Simulation summary

Within r2SCAN+rVV10, hexagonal Mo3InTe3 (P6_3/m) is found to have a magnetic moment of 0.00 μB per formula unit.

orthorhombic SnNi2Gd2 (Immm) was studied in r2SCAN, where its magnetic moment equals 14.44 μB per formula unit.

Within LDA, orthorhombic rhodium germanide (RhGe) (Pnma) is found to have a magnetic moment of 0.00 μB per formula unit.

tetragonal LiCo5 (P4/mmm) was studied in PBEsol+SOC (remark: another spin order may be lower), where its magnetic moment equals 7.88 μB per formula unit.

tetragonal Mg4Th2NaKP4N2 (P4mm) was studied in r2SCAN+rVV10, where its magnetic moment equals 0.00 μB per formula unit.

orthorhombic AgCo (Cmmm) was studied in PW91 (remark: another spin order may be lower), where its magnetic moment equals 1.65 μB per formula unit.

Within r2SCAN, trigonal BiLiSe2 (P3m1) is found to have a magnetic moment of 0.00 μB per formula unit.

tetragonal InNb3 (P4/mmm) was studied in r2SCAN, where its magnetic moment equals 0.00 μB per formula unit.